{"compound": "C₂VZr", "space_group": "#123", "method": "PW91", "volume of the conventional unit cell [Å³]": 44.53, "number of formula units Z": 1, "volume per atom [Å³]": 11.13}
{"compound": "O₂Se", "space_group": "#92", "method": "r2SCAN+rVV10", "volume of the unit cell (Z = 4) [Å³]": 167.2}
{"compound": "In₂O₃", "space_group": "#115", "method": "r2SCAN+D4", "unit-cell volume [Å³]": 69.80, "number of formula units Z": 1}
{"compound": "As₂Cs₃Ga₃H₃Sb", "space_group": "#146", "method": "DFT-r2SCAN", "unit cell volume (hexagonal axes) [Å³]": 927.6, "number of formula units Z": 3}